DFT results

1. red lead (Pb₃O₄): PBE+D3 volume of the unit cell 530.0 Å³, number of atoms in the cell 28
2. langbeinite-type thallium cadmium sulfate: r²SCAN0 unit-cell volume 1122 Å³, number of formula units Z 4
3. Mg₂BaAs₂ (space group C2/m, no. 12): DFT (r2SCAN) unit-cell volume 269.6 Å³, number of atoms in the cell 10, volume per atom 26.96 Å³
4. InGaS (space group Cmcm): r²SCAN+rVV10 volume of the conventional unit cell (12 atoms) 276.6 Å³, volume per atom 23.05 Å³
5. Mn₂Tl₇F₁₁ (space group C2/m, no. 12): r²SCAN+U unit cell volume (40 atoms) 738.4 Å³
6. SnAu₃ (space group Fm3̄m, no. 225): SCAN conventional cell volume 300.3 Å³, number of formula units Z 4
7. hexagonal La2O3 (space group P-3m1): DFT-PBEsol volume of the conventional unit cell (Z = 1) 79.81 Å³
8. AlCd₂Ca₃ (space group P4/mmm, no. 123): DFT (r2SCAN) unit cell volume (Z = 1) 162.2 Å³
9. CuPd₆Sc (space group Fm3̄m, no. 225): DFT (r2SCAN) cell volume (Z = 4) 479.0 Å³
10. NbY₂LiO₆ (space group P2₁/c, no. 14): DFT (r2SCAN) unit cell volume (Z = 2) 236.4 Å³
11. Ni₂Fe₃ (space group P4/mmm, no. 123): DFT-PBEsol volume of the conventional unit cell 108.2 Å³, number of atoms in the cell 10
12. Sn₂ZrSSe₅ (space group Cm, no. 8): rVV10 volume of the conventional unit cell (18 atoms) 477.4 Å³
13. ZnHgPb₄Te₆ (space group P3m1, no. 156): hybrid DFT (HSE06) unit-cell volume 497.0 Å³, number of formula units Z 1
14. CuIrSc₂ (space group Immm, no. 71): r²SCAN+SOC unit cell volume (8 atoms) 133.7 Å³
15. wurtzite SiGe: DFT-PBEsol volume of the unit cell 85.70 Å³, number of formula units Z 2, volume per atom 21.42 Å³
16. cesium hexachloroselenate (space group Fm3̄m, no. 225): DFT-PBEsol volume of the unit cell (36 atoms) 1081 Å³